r2SCAN gives LiF a sound velocity, longitudinal of 7.76 km/s, a vT of 4.69 km/s and a ΘD of 771 K. In experiments on LiF (Fm-3m), the longitudinal speed of sound is 7.16 km/s, the transverse speed of sound is 4.305 km/s (NaCl structure, polycrystal, derived from elastic constants and density, VRH average) and the Debye temperature is 736 K (calorimetric).